La1 Ru2 Si2 Sr1 (No. 99)
functional: r2SCAN
total magnetic moment per formula unit: 0.00 μB

Co2 Na3 O6 Sb1 (No. 12)
functional: HSE06
net magnetic moment per formula unit: 6.0 μB

B1 C1 Rh6 Sm2 (No. 225)
functional: HISS
remark: another spin order may be lower
total magnetic moment: 9.30 μB/formula unit

Cu1 Ga1 Ge2 Y2 (No. 44)
functional: r2SCAN
net moment: 0.00 μB/formula unit

MgS2 (Pa-3)
functional: HSEsol
net moment: 0.00 μB per formula unit

Ba1 S4 Si1 Sr1 (No. 62)
functional: r2SCAN
total spin moment per formula unit: 0.00 μB

C9H12CuN2O7 (P-1)
functional: r2SCAN+rVV10
total magnetic moment: 1.00 μB/formula unit

Ag1 As2 Cu1 Mn2 (No. 115)
functional: PBEsol
remark: another spin order may be lower
magnetic moment: 6.45 μB/formula unit

NiSnO2 (P63/mmc)
functional: HISS
remark: not the ground state
net magnetic moment: 1.99 μB per formula unit

Mg1 O6 Sr2 Te1 (No. 12)
functional: r2SCAN
total spin moment: 0.00 μB per formula unit

rutile-type RuO2
functional: r2SCAN+D3
remark: in its own antiferromagnetic order
net moment: 0.00 μB per formula unit

C3 Mo2 Sc1 (No. 71)
functional: r2SCAN
magnetic moment per formula unit: 0.00 μB

Mo1 N2 S1 Si1 (No. 156)
functional: r2SCAN
magnetic moment: 0.00 μB/formula unit

Ce1 O6 Os1 Sr2 (No. 14)
functional: r2SCAN
magnetic moment: 0.00 μB/formula unit

Li2 Mg1 S2 (No. 132)
functional: r2SCAN
total magnetic moment per formula unit: 0.00 μB

Zn2SiSe4 (I-42m)
functional: r2SCAN+rVV10
total spin moment per formula unit: 0.00 μB